First-principles data

Task: estimate the PBEsol+D3(BJ)+SOC result for BeTe (space group #216) (-1.5% uniaxial strain along [110]).
Answer: volume per atom 21 Å^3/atom

Task: estimate the SevenNet-0 (machine-learned potential) result for Ca₂LaTaO₆ (space group #12).
Answer: G_H 48.13 GPa, E_VRH 127.8 GPa, ν (Hill average) 0.328, polycrystalline P-wave velocity 5.763 km/s, transverse sound velocity v_t of the polycrystalline aggregate 2.918 km/s and Debye characteristic temperature from elastic data 398.7 K